DFT results

compound; symmetry; case; functional; result
triclinic Zr3CuAu2Ga3Sn3; P-1; -; PET-MAD-S 1.6 (machine-learned potential); mean atomic volume 18.7 Å³/atom
Mg2HgCdS4; I-42m; Hg on Cd's site; DD-RSH-CAM; "(+2/0) transition level above the valence band 0.70 eV; (+2/0) transition level below the conduction band 2.57 eV"